Formula  Symmetry  Method  Remark  Result
monoclinic BaLaTe2  C2/m  HSEsol  -  unit cell volume (8 atoms) 292.9 Å³; volume per atom 36.62 Å³
tetragonal CsRbPb2I6  P4/mmm  PET-OMat-S+D3(BJ) (machine-learned potential)  -  volume of the conventional unit cell 496.6 Å³; number of atoms in the cell 10
monoclinic LiCuGa2Se3S  Cm  r²SCAN+D3(BJ)-ATM  -  unit cell volume 338.2 Å³; number of formula units Z 2
fluorite-type SiO2  Fm-3m  PBE+D3  -  volume of the conventional unit cell (12 atoms) 96.75 Å³
monoclinic FeIr2  C2/m  DFT-r2SCAN  not the ground state; doubtful  conventional cell volume 163.9 Å³; number of atoms in the cell 12; volume per atom 13.66 Å³
monoclinic Tl2HgTe2  P21/m  DFT (LDA)  -  unit cell volume (Z = 2) 307.5 Å³; volume per atom 30.75 Å³
monoclinic Rh2Pt4In7Sn  Pm  PET-MAD-S 1.6 (machine-learned potential)  -  cell volume V 292.6 Å³; number of atoms in the cell 14
trigonal Sr3As2  P-3m1  WC  -  volume of the unit cell 161.2 Å³; number of atoms in the cell 5
monoclinic Ir2AsO5  C2/m  r²SCAN+rVV10  -  volume of the unit cell (32 atoms) 387.5 Å³
Cd3Hg2S4Se  I-4m2  DFT (LDA)  -  conventional cell volume 490.0 Å³; number of atoms in the cell 20
rhombohedral Ba4Bi3ReO12  R3c  DFT-r2SCAN  -  unit cell volume (hexagonal axes, 120 atoms) 2111 Å³; volume per atom 17.59 Å³
tetragonal TiLuAl2O6  P4/mmm  DFT-PBE  -  unit cell volume 97.47 Å³; number of formula units Z 1